Simulation summary

Q: What does DFT-r2SCAN give for trigonal RhSi2O(PO4)3 (P321)?
A: The ordinary index of refraction no (E ⊥ c) is 1.634 and the nc is 1.675.

Task: estimate the DFT-r2SCAN result for rhombohedral Nb3Sb(PO4)6 (R3).
Answer: ordinary index of refraction no (E ⊥ c) 1.893 and nc 1.851

Task: estimate the DFT-r2SCAN result for Tl3VO4 (Imm2).
Answer: refractive index for polarisation parallel to the a-axis 2.317, index of refraction for b-polarized light 2.305 and nc 2.216

Q: What does DFT-r2SCAN give for orthorhombic SrAg2SiS4 (I222)?
A: The refractive index for polarisation parallel to the a-axis is 2.485, the index of refraction for b-polarized light is 2.423 and the nc is 2.272.

Task: estimate the DFT-r2SCAN result for Pr3Si2O7Cl3 (P21).
Answer: index of refraction for b-polarized light 1.873